Calculated properties

crystal	symmetry	method	result
LaCoSnN	P4/nmm, tetragonal	DFT-PBEsol	unit cell volume (Z = 2) 141.1 Å³; volume per atom 17.64 Å³
Ce2O3	P-3m1	r2SCAN+U	cell volume 79.30 Å³; number of formula units Z 1
LuAsO4	P4/nbm, tetragonal	DFT-PBEsol	unit cell volume (12 atoms) 132.4 Å³; volume per atom 11.03 Å³
KCaSb	P4/nmm, tetragonal	r2SCAN+rVV10	volume of the unit cell (Z = 2) 230.1 Å³; volume per atom 38.35 Å³
VMo	Pm-3m, cubic	DFT-PBEsol	cell volume (2 atoms) 27.99 Å³
ordered SrAuIn0.5Ga2.5	C2, monoclinic	DFT-r2SCAN	conventional cell volume 437.8 Å³; number of atoms in the cell 20; volume per atom 21.89 Å³
GaAl2P3	P3m1	DFT-PBEsol	unit cell volume (Z = 1) 122.1 Å³
LaYSc2O6	R32, rhombohedral	SevenNet-0 (machine-learned potential)	volume of the conventional unit cell (hexagonal axes) 396.4 Å³; number of formula units Z 3; volume per atom 13.21 Å³